Computed values

[r2SCAN+rVV10 with HSE06 band edges] cubic Rb2S (110)/orthorhombic Rb2S3 (100) heterojunction: valence offset (film less substrate) = 0.300 eV, conduction offset (film less substrate) = 0.865 eV
[r2SCAN+rVV10 with HSE06 band edges] rhombohedral InSe (0001)/cubic CsAu (110) heterojunction: valence offset (film less substrate) = -1.43 eV, conduction offset (film less substrate) = -1.38 eV
[r2SCAN+rVV10 with HSE06 band edges] hexagonal perovskite Ba5Nb4O15 (0001)/aragonite-type LaBO3 (011) heterojunction: valence offset (film less substrate) = -0.46 eV, conduction offset (film less substrate) = -3.09 eV
[r2SCAN+rVV10] tetragonal InGaP2 (001) [zincblende (100)]/cubic CuBr (100) heterojunction, fit 2 (remark: not checked against measurements): valence offset (film less substrate) = -0.98 eV, conduction offset (film less substrate) = -0.47 eV
[r2SCAN+rVV10 with HSE06 band edges] orthorhombic AlInN2 (010) [wurtzite (10-10)]/rhombohedral SrZrN2 (10-14) heterojunction: valence offset (film less substrate) = -0.59 eV, conduction offset (film less substrate) = 0.78 eV
[r2SCAN+rVV10 with HSE06 band edges] cubic BAs (111)B/rhombohedral Th3N4 (0001) heterojunction: valence offset (film less substrate) = 1.92 eV, conduction offset (film less substrate) = 1.44 eV
[r2SCAN+rVV10 with HSE06 band edges] fluorite CaF2 (111)/tetragonal BaTiO3 (100) heterojunction: valence offset (film less substrate) = -2.77 eV, conduction offset (film less substrate) = 3.44 eV
[r2SCAN+rVV10 with HSE06 band edges] P63mc InN(11-20) on Cmc21 Sr2Nb2O7(010): valence offset (film less substrate) = 2.27 eV, conduction offset (film less substrate) = -1.10 eV
[r2SCAN+rVV10 with HSE06 band edges] P-4m2 AlInAs2(001) [zincblende (100)] on I-42d ZnSnSb2(100): valence offset (film less substrate) = -0.60 eV, conduction offset (film less substrate) = 0.43 eV
[r2SCAN+rVV10] tetragonal CdSnP2 (101)/tetragonal ZnSnP2 (101) heterojunction, fit 3 (remark: not checked against measurements): valence offset (film less substrate) = -0.04 eV, conduction offset (film less substrate) = -0.50 eV
[r2SCAN+rVV10 with HSE06 band edges] cubic ZnSe (111)A/trigonal La2O3 (0001) heterojunction: valence offset (film less substrate) = 2.06 eV, conduction offset (film less substrate) = -0.877 eV
[r2SCAN+rVV10 with HSE06 band edges] I-42m Cu2CdSiTe4(001) on Pa-3 ZnSe2(100): valence offset (film less substrate) = 0.33 eV, conduction offset (film less substrate) = -0.19 eV
[r2SCAN+rVV10 with HSE06 band edges] triclinic Fe3Al2Si3 (001)/rhombohedral Al2O3 (0001) heterojunction: valence offset (film less substrate) = 4.11 eV, conduction offset (film less substrate) = -3.08 eV
[r2SCAN+rVV10 with HSE06 band edges] trigonal CaMg2N2 (10-11)/hexagonal BeO (10-10) heterojunction: valence offset (film less substrate) = 4.02 eV, conduction offset (film less substrate) = -2.27 eV
[r2SCAN+rVV10 with HSE06 band edges] Fm-3m MgS(100) on Cmc21 Ag5SbS4(010): valence offset (film less substrate) = -0.214 eV, conduction offset (film less substrate) = 2.14 eV
[r2SCAN+rVV10 with HSE06 band edges] P63mc AlN(0001)B on 6H SiC(0001)A, fit 3: valence offset (film less substrate) = -2.45 eV, conduction offset (film less substrate) = 0.283 eV
[r2SCAN+rVV10 with HSE06 band edges] Pnma Sr2Si(100) on P63/mmc CaIn2P2(0001): valence offset (film less substrate) = -0.52 eV, conduction offset (film less substrate) = -0.87 eV
[r2SCAN+rVV10 with HSE06 band edges] orthorhombic PdS2 (001)/orthorhombic Na3AgO2 (001) heterojunction: valence offset (film less substrate) = -0.34 eV, conduction offset (film less substrate) = -1.73 eV
[r2SCAN+rVV10 with HSE06 band edges] cubic SiGe (110)/SiO2 (100) (P41212) heterojunction: valence offset (film less substrate) = 3.84 eV, conduction offset (film less substrate) = -2.71 eV
[r2SCAN+rVV10 with HSE06 band edges] trigonal ZrSe2 (0001)/rhombohedral Ga2O3 (0001) heterojunction: valence offset (film less substrate) = 1.39 eV, conduction offset (film less substrate) = -2.39 eV
[r2SCAN+rVV10 with HSE06 band edges] orthorhombic PbBi2S4 (001)/cubic CdTe (110) heterojunction: valence offset (film less substrate) = -0.799 eV, conduction offset (film less substrate) = -0.808 eV
[r2SCAN+rVV10 with HSE06 band edges] cubic RbH (110)/rhombohedral Bi2Te2Se (0001) heterojunction: valence offset (film less substrate) = 0.481 eV, conduction offset (film less substrate) = 4.09 eV
[r2SCAN+rVV10 with HSE06 band edges] tetragonal AlInP2 (100) [zincblende (110)]/monoclinic Ga2O3 (100) heterojunction: valence offset (film less substrate) = 2.75 eV, conduction offset (film less substrate) = 0.768 eV
[r2SCAN+rVV10 with HSE06 band edges] orthorhombic Ag3PS4 (110)/hexagonal GaN (10-10) heterojunction: valence offset (film less substrate) = 0.675 eV, conduction offset (film less substrate) = -0.228 eV
[r2SCAN+rVV10 with HSE06 band edges] rhombohedral CaCN2 (01-12)/hexagonal NaO (10-10) heterojunction: valence offset (film less substrate) = -0.229 eV, conduction offset (film less substrate) = 0.648 eV
[r2SCAN+rVV10 with HSE06 band edges] I4/mcm TlInTe2(110) on I41/amd LuVO4(100): valence offset (film less substrate) = 3.93 eV, conduction offset (film less substrate) = 0.42 eV
[r2SCAN+rVV10 with HSE06 band edges] orthorhombic Ag2O3 (010)/cubic K2Pt (111) heterojunction: valence offset (film less substrate) = -1.04 eV, conduction offset (film less substrate) = -1.16 eV
[r2SCAN+rVV10] tetragonal Ga2AsP (100) [zincblende (110)]/tetragonal ZnSiAs2 (110) heterojunction (remark: not checked against measurements): valence offset (film less substrate) = -0.07 eV, conduction offset (film less substrate) = 0.00 eV
[r2SCAN+rVV10 with HSE06 band edges] tetragonal Ag2BaGeS4 (001)/cubic RbBr (100) heterojunction: valence offset (film less substrate) = 2.17 eV, conduction offset (film less substrate) = -1.56 eV
[r2SCAN+rVV10 with HSE06 band edges] orthorhombic Sr2Sn (100)/rhombohedral Sr3P2O8 (01-15) heterojunction: valence offset (film less substrate) = 5.14 eV, conduction offset (film less substrate) = -1.87 eV
[r2SCAN+rVV10 with HSE06 band edges] Pm-3m BaZrO3(100) on P-4m2 InGaAs2(001) [zincblende (100)], fit 3: valence offset (film less substrate) = -2.64 eV, conduction offset (film less substrate) = 1.48 eV
[r2SCAN+rVV10 with HSE06 band edges] orthorhombic KAs (001)/tetragonal CuGaSe2 (110) heterojunction: valence offset (film less substrate) = 1.11 eV, conduction offset (film less substrate) = 1.09 eV